Rb3Li2NpCl9 (P-3m1) was studied in r2SCAN+rVV10, where its magnetic moment per atom equals 0.20 μ_B/atom.